Task: estimate the r²SCAN result for YScIr2Ga4 in Amm2 (remark: metallic, and in good metals electrons carry most of the heat).
Answer: bulk over shear modulus 3.09, longitudinal sound speed 4.25 km/s, transverse sound speed 2.02 km/s, mean sound speed 2.27 km/s, Debye temperature 261 K and minimum lattice thermal conductivity 0.69 W/(m K)

Q: What does r²SCAN give for the B7 Fe2(100) surface in #55 (FeB₃-terminated, with 2 B beneath)?
A: The work function is 4.72 eV.

Task: estimate the HSE result for At2 Zn1 in #122.
Answer: elastic constant C13 6.63 GPa, elastic constant C33 14.02 GPa, elastic constant C44 8.00 GPa, Poisson's ratio (Hill average) 0.204, longitudinal speed of sound in a polycrystal 1.430 km/s and transverse speed of sound in a polycrystal 0.871 km/s

Q: What does r2SCAN+rVV10 give for the cubic SiGe(110)/cubic CuBr(110) heterojunction (remark: not checked against measurements)?
A: The valence offset (film less substrate) is -0.07 eV and the conduction offset (film less substrate) is -0.25 eV.

Q: What does r2SCAN with spin–orbit coupling give for Cs2 I3 K1 in #164?
A: The r2SCAN gap with the coupling is 4.22 eV.

Q: What does r²SCAN give for Al3 C3 Mo2 Y4 in #15?
A: The electrons per atom (filled shells, Y 4d) is 2.1, the electrons per atom (filled shells, Mo 4d) is 5.0, the band centre from the Fermi level (filled shells, Mo 4d) is -2.74 eV, the electrons per atom (filled shells, Al 3p) is 2.2, the band centre from the Fermi level (filled shells, Al 3p) is -2.35 eV and the electrons per atom (filled shells, C 2p) is 3.2.

Q: What does r²SCAN give for Cu1 P1 Ta4 in #124?
A: The states at the Fermi level is 0.68 per eV per atom.

Task: estimate the r2SCAN+rVV10 result for K2 Np1 S4 U1 in #10.
Answer: magnetic moment 0.00 μB/atom